DFT results

| formula | space group | system | theory | remark | result |
|---|---|---|---|---|---|
| tetragonal Ti₃Ge | I4̄ | arsenic dissolved at low concentration | DFT (r2SCAN) | it replaces Ge | heat of solution at saturation -0.10 eV; change of volume -1.8 Å³ per solute atom |
| tetragonal Be₂SnSiAs₄ | I4̄ | - | DFT (r2SCAN) | signs depend on the cell's orientation | ions' part of the Pockels coefficient (r63) 0.07 pm/V; ions' part of the Pockels coefficient (r41) 0.47 pm/V; ions' part of the Pockels coefficient (r51) -0.03 pm/V; ions' part of the Pockels coefficient (r13) -0.13 pm/V |
| rhombohedral Zr₂Pt₂GeSn | R3m | - | MGGAC | - | hole mass (harmonic mean over directions) 0.441 m_e |
| ScZrNi2SnSb | R3m | - | DFT (r2SCAN) | - | shear modulus 77 GPa; Young's modulus 191 GPa |